orthorhombic TiGeTe$_4$ in Cmc2$_1$, no. 36 / r2SCAN+rVV10 / volume of the conventional unit cell: 679.0 Å³ / number of atoms in the cell: 24 / volume per atom: 28.29 Å³